When gadolinium-155 Mössbauer spectra of rubidium gadolinium fluoride Rb3GdF6 (C2) is calculated with r2SCAN meta-GGA, the Gd Mössbauer isomer shift with respect to a source in SmPd3 is 0.55 mm/s, the eQV_zz(Gd) is -1.67 mm/s, the Gd-site Vzz is -3.80 ×10²¹ V/m² and the Gd quadrupolar asymmetry parameter ηQ is 0.30.